Computed values

Cu2Sr2Si in C2/c, #15 was studied in DFT-r2SCAN, where its 46 component of the elastic stiffness tensor in Voigt notation equals 7.0 GPa.
CuHfY in P4/nmm, #129 was studied in MACE-MPA-0 (machine-learned potential), where its formation enthalpy equals -0.10 eV/atom.
Hf8Si7Se9 in P-4m2 was studied in r2SCAN+rVV10, where its G-modulus equals 69 GPa and its Young modulus equals 171 GPa.
Within DFT-r2SCAN, Ag7Mg2Sr3 in R-3m, #166 is found to have a G-modulus of 16.5 GPa, a Young modulus of 44.8 GPa, a Poisson coefficient of 0.35, a mass density of 6.31 g/cm^3, a hydrostatic bulk modulus of 51.1 GPa and a universal anisotropic index of 0.37.
PbSnBa2O6 in C2/m, #12 (ε_[100] = +2%, uniaxial) was studied in DFT-r2SCAN, where its average volume per atom equals 15.1 Å³ per atom.
Within DFT-r2SCAN, delta-tungsten mononitride in P-6m2, #187 is found to have a formation enthalpy of -0.15 eV/atom. Experimentally, it has a formation enthalpy of -0.127 eV/atom (δ, WC-type, 298 K).
LuYSi2O7 in C2, #5 was studied in mBJ, where its calculated band gap equals 7.02 eV.
HgLi2Rb3F8 in P-3m1, #164 was studied in DFT-r2SCAN, where its net magnetization equals 0.07 μB/atom.